First-principles data

DFT (r2SCAN) run on ScSbSe (P4/nmm), dilute Al solute (remark: it replaces Sb) finished: solution energy at the solubility limit = 1.16 eV, volume difference relative to the pure host = -5.3 Å³ per solute atom
DFT (r2SCAN) run on BaNi9As5 (P63/mmc), dilute La solute (remark: it replaces Ba) finished: solution energy at the solubility limit = -0.32 eV, volume difference relative to the pure host = -5.1 Å³ per solute atom
DFT (r2SCAN) run on Ti2CN (P4/mmm), dilute Cu solute (remark: it replaces C) finished: solution energy at the solubility limit = 2.97 eV, volume difference relative to the pure host = 8.8 Å³ per solute atom
DFT (r2SCAN) run on Ti4BN2 (Cmcm), dilute Ir solute (remark: it replaces B) finished: solution energy at the solubility limit = 2.01 eV, volume difference relative to the pure host = 11.8 Å³ per solute atom
DFT (r2SCAN) run on half-Heusler MnAuSb, dilute Rh solute (remark: it replaces Au) finished: solution energy at the solubility limit = 0.21 eV, volume difference relative to the pure host = -8.3 Å³ per solute atom
DFT (r2SCAN) run on H-phase Ti2AlC, dilute nitrogen-on-carbon substitution (N_{C}) finished: solution energy at the solubility limit = -0.19 eV, volume difference relative to the pure host = -4.2 Å³ per solute atom
DFT (r2SCAN) run on Ca5Zn3 (I4/mcm), dilute Sn solute (remark: it replaces Zn) finished: solution energy at the solubility limit = 0.04 eV, volume difference relative to the pure host = 3.3 Å³ per solute atom
DFT (r2SCAN) run on ZrCuGe2 (P4/nmm), dilute Ga solute (remark: it replaces Cu) finished: solution energy at the solubility limit = -0.12 eV, volume difference relative to the pure host = 2.2 Å³ per solute atom
DFT (r2SCAN) run on CsCl-type TiRe, dilute Cu solute (remark: it replaces Re) finished: solution energy at the solubility limit = 0.10 eV, volume difference relative to the pure host = -0.4 Å³ per solute atom
DFT (r2SCAN) run on NiSi2 (Fm-3m), dilute C solute on Si's site finished: solution energy at the solubility limit = 4.23 eV, volume difference relative to the pure host = -7.4 Å³ per solute atom
DFT (r2SCAN) run on orthorhombic dimolybdenum carbide, dilute Ni solute (remark: it replaces Mo) finished: solution energy at the solubility limit = 1.07 eV, volume difference relative to the pure host = -3.3 Å³ per solute atom
DFT (r2SCAN) run on tetragonal Nb3Si, dilute P solute (remark: it replaces Si) finished: solution energy at the solubility limit = -0.13 eV, volume difference relative to the pure host = -2.3 Å³ per solute atom
DFT (r2SCAN) run on Ca2W2N5 (C2/m), dilute Ba solute (remark: it replaces Ca) finished: solution energy at the solubility limit = 0.06 eV, volume difference relative to the pure host = 5.6 Å³ per solute atom
DFT (r2SCAN) run on Ce3In (Pm-3m), dilute Mn solute (remark: it replaces In) finished: solution energy at the solubility limit = 0.45 eV, volume difference relative to the pure host = -6.4 Å³ per solute atom, impurity magnetic moment = -4.5 μ_B
DFT (r2SCAN) run on HfAl4C4 (P-3m1), dilute Co solute (remark: it replaces Al) finished: solution energy at the solubility limit = 2.60 eV, volume difference relative to the pure host = -1.4 Å³ per solute atom, impurity magnetic moment = 1.9 μ_B
DFT (r2SCAN) run on Zr3Ge (P4_2/n), dilute Ga solute (remark: it replaces Ge) finished: solution energy at the solubility limit = 0.14 eV, volume difference relative to the pure host = 1.0 Å³ per solute atom